Calculated properties

compound & space group & method & remark & result \\
\hline
Ag2BaFeV2O8 & P-3m1 & DFT (r2SCAN) & another spin order may be lower & total spin moment per formula unit 4.00 μB \\
Bi4CdTe7 & P-3m1 & HSE06+D3 & - & net magnetic moment 0.00 μB/formula unit \\
Ba$_{2}$Fe$_{3}$O$_{7}$ & R3m & r²SCAN+U & - & total moment μ$_{tot}$ 0.00 μB per formula unit \\
MnFe$_{2}$Pt & R$\bar{3}$m & BEEF-vdW & not the ground state & net magnetic moment 9.13 μB per formula unit \\
Nd$_{2}$BiO$_{2}$ & I4/mmm & r²SCAN+rVV10 & 4f moments left out & magnetic moment 0.00 μB per formula unit \\
SnMgTiTe$_{4}$ & R3m & DFT (LDA) & - & net moment 0.32 μB/formula unit \\
La$_{2}$Fe$_{17}$ & R$\bar{3}$m & DFT-PBEsol & - & total moment μ$_{tot}$ 30.50 μB per formula unit \\
La$_{3}$Pt$_{8}$Ga$_{3}$ & C2/m & DFT (r2SCAN) & - & total magnetic moment 0.00 μB per formula unit \\
Pt$_{3}$S$_{4}$ & R$\bar{3}$m & r²SCAN+rVV10 & - & total spin moment 0.00 μB/formula unit \\
PdGaF$_{7}$ & P2$_{1}$/c & r²SCAN+rVV10 & - & net magnetic moment per f.u. 0.00 μ_B \\
Zr$_{2}$TaWC$_{3}$N & P3m1 & DFT (r2SCAN) & - & net moment 0.00 μB/formula unit \\
spinel Co$_{3}$O$_{4}$ & - & MS2 & in its own antiferromagnetic order & magnetic moment per formula unit 0.00 μB \\
Li2VO3 & C2/m & r²SCANh & - & net moment 0.00 μB/formula unit \\
BaTi$_{4}$N$_{4}$ & P$\bar{4}$2m & DFT (r2SCAN) & - & magnetic moment 0.00 μB/formula unit \\
LiSnBi$_{2}$Sb & R$\bar{3}$m & r²SCAN+rVV10 & - & net magnetic moment per f.u. 0.00 μ_B \\
CuPt$_{2}$AuS$_{3}$ & Imma & r²SCAN+rVV10 & - & total moment μ$_{tot}$ 0.00 μB per formula unit \\
MnVN$_{2}$ & R$\bar{3}$m & revPBE & another spin order may be lower & magnetic moment 3.65 μB/formula unit \\
RbBeAuS$_{2}$ & Cmme & HSEsol & - & total magnetic moment per formula unit 0.00 μB \\
ScZr$_{2}$ & P6/mmm & DFT-PBEsol & - & magnetic moment 0.00 μB/formula unit \\
BaTi3O6 & P4/mmm & TPSS & another spin order may be lower & total moment μ$_{tot}$ 1.78 μB per formula unit \\
Ag2CuPTe4 & I-4 & r²SCAN+rVV10 & - & magnetic moment 0.00 μB per formula unit \\
CaTiH$_{5}$ & Imma & vdW-DF2 & another spin order may be lower & magnetic moment per formula unit 0.9 μB \\
Ga$_{2}$SeS$_{2}$ & Imm2 & r²SCAN+rVV10 & - & total magnetic moment 0.00 μB per formula unit \\
Ru$_{4}$SiGe & P$\bar{6}$m2 & DFT-PBE & another spin order may be lower & net magnetic moment per f.u. 0.93 μ_B \\